{"formula": "ZrGeSeS3", "sg": "Cmc2_1, #36", "case": "calculated at 300 K", "xc": "r2SCAN+rVV10", "median speed (heat carriers along the worst direction) [km/s]": 1.3, "median lifetime (heat carriers along the worst direction) [ps]": 60}
{"formula": "β-ZrNCl", "case": "calculated at 600 K", "xc": "r2SCAN+rVV10", "median speed (heat carriers along the best direction) [km/s]": 2.9, "median lifetime (heat carriers along the best direction) [ps]": 4.9}
{"formula": "brannerite-type CoV2O6", "case": "calculated at 600 K", "xc": "r2SCAN+U", "median speed (heat carriers along the worst direction) [km/s]": 1.9, "median lifetime (heat carriers along the worst direction) [ps]": 0.57}
{"formula": "CuMg2O3", "sg": "C2/m", "case": "at 600 K", "xc": "r²SCAN", "median speed (heat carriers along the best direction) [km/s]": 3.9, "median lifetime (heat carriers along the best direction) [ps]": 5.5}